PdGeS₃ (space group C2/m), nonmagnetic calculation by r2SCAN+rVV10 -> ΔEf -0.43 eV per atom
C₁₈H₁₂BrNO₃ (space group P1) by r2SCAN+rVV10 -> ΔEf -0.04 eV per atom
FeNi₂MgN (space group P4/mmm) by PBEsol -> ΔEf -0.23 eV per atom
KNiRhCl6 (space group P-31m) by PBEsol -> ΔEf -0.91 eV per atom
LaRhC2 (space group P41) by r2SCAN -> ΔEf -0.45 eV per atom
La₅InAl₄ (space group P4/mmm) by r2SCAN -> ΔEf -0.43 eV per atom
NaScS₂ (space group R3m) by AM05 -> ΔEf -1.84 eV per atom
Mg₆Pt₂Ag (space group P-3m1) by r2SCAN -> ΔEf -0.50 eV per atom
niobium diselenide (space group C2/m) by r2SCAN+D3(BJ) (remark: doubtful: the cell's symmetry or starting geometry may have kept it from a lower structure) -> ΔEf -0.96 eV per atom
Y6Ir5Au (space group Cmmm) by r2SCAN -> ΔEf -0.87 eV per atom
BaInSn₂ (space group Pnma) by r2SCAN -> ΔEf -0.49 eV per atom
BaRh₂O₆ (space group P-31m) by rev-vdW-DF2 -> ΔEf -1.40 eV per atom